Simulation summary

Compound & Symmetry & Method & Result \\
\hline
La2Ni4SbAs3 & P-4m2 & DFT (r2SCAN) & N(E_F) with SOC 0.44 per eV per atom \\
Rb3Ca2H4F3 & Immm & DFT (r2SCAN) & average net Bader charge per Rb atom 0.83 e; average net Bader charge per Ca atom 1.58 e; average net Bader charge per H atom -0.76 e; average net Bader charge per F atom -0.86 e \\
ScNbSi & P4/nmm & optB88-vdW & electronic density of states near the Fermi level (within about 0.4 eV) 0.798 states/eV per atom \\
Al4(P2S6)3 & C2 & r2SCAN+rVV10 shifted to the HSE06 gap & index of refraction at 589 nm for light polarized perpendicular to the ab-plane 2.29; index of refraction for a-polarized light (589 nm) 2.71; b-axis refractive index at 589 nm 2.72 \\